At the r²SCAN and HSE06 level, orthorhombic Co$_2$CrS$_4$ (space group Imma, orthorhombic) shows a static dielectric constant of 11.8.
At the r²SCAN level, ThCu2P2 (space group P-3m1) shows a static dielectric constant of 29.7.
According to PBEsol, monoclinic Mg$_2$Sn$_2$P$_3$As (space group C2, monoclinic) (remark: doubtful) has a static dielectric constant of 12.6.
According to PBEsol, Rb2AuF (space group R-3m) has a static dielectric constant of 7.7.